Simulation summary

formula, space group, case, functional, result
Cu6AgZn12, R-3, -, r2SCAN, first-neighbor distance r(Zn–Zn) 2.55 Å; Cu–Zn nearest-neighbor distance 2.58 Å; Ag–Zn nearest-neighbor distance 2.72 Å
NaTlV2Cl8, R-3, -, r²SCAN+U+rVV10, effective density of states in the valence band at 300 K 9e+20 per cm³; separation of the two highest valence bands in the VBM spin channel 0.00 eV; absolute energy difference between the majority- and minority-spin VBMs 1.65 eV
RbCrV2O7, P2/c, -, r²SCAN+U, elastic constant C11 63.0 GPa; elastic constant C12 47.8 GPa; elastic constant C13 37.5 GPa; elastic constant C22 188 GPa; elastic constant C23 49.1 GPa; elastic constant C33 226 GPa
BaYSi2, Cmcm, -, r2SCAN, worst-axis ρ_0λ 132 ×10⁻¹⁶ Ω m²
8H-SiC, -, "phosphorus incorporated on the carbon sublattice (P_C), growth environment in which the defect forms most readily, lattice site 2b (1/3, 2/3, 0.47)", r²SCAN with HSE06 band edges, E_form (E_F at midgap) 1.23 eV
H3CdSBr3, P1, -, LDA, m_e* 0.26 mₑ
CsMnHP3O10, C2, -, r²SCAN+U, "m_e* (DOS) 1.6 mₑ; effective density of states in the conduction band at 300 K 5.1e+19 per cm³; CB1–CB2 separation within the CBM spin channel 2.68 eV; hole effective mass m_h* 5.0 mₑ; m*_DOS,h 4.5 mₑ; effective density of states in the valence band at 300 K 2.4e+20 per cm³"
SrBiS2F, P4/nmm, -, rev-vdW-DF2, energy barrier for interlayer sliding 13.93 meV/Å^2; sliding energy barrier (higher value if there are two interlayer gaps) 13.93 meV/Å^2
Mg6PdAu, I4/mmm, -, r2SCAN, bulk modulus 56 GPa
LaMg2Zn2Sn2, R-3m, -, r2SCAN, number of electrons in occupied 5s states per Sn atom 1.6; band center ε_5s − E_F of occupied Sn states -8.11 eV; number of electrons in occupied 5p states per Sn atom 3.7; band center ε_5p − E_F of occupied Sn states -3.11 eV
film of ZnAl2Te4 (100) on TiNiSn (100), -, -, r²SCAN+rVV10, work of interfacial separation 1.18 J/m²; shortest interatomic distance across the interface 2.45 Å; potential step due to the interface dipole 1.00 eV
Eu2(CN2)Cl2, C2/m, at 600 K, r2SCAN, lattice thermal conductivity κ_L 1.8 W/(m K); k_L (no isotope scattering) 1.8 W/(m K); κ_lat (grain size 100 nm) 1.4 W/(m K); lattice component of thermal diffusivity 0.97 mm²/s; isochoric heat capacity Cv 1.83 MJ/(m³ K); heat-capacity-weighted mean anharmonic linewidth relative to frequency (%) 5.7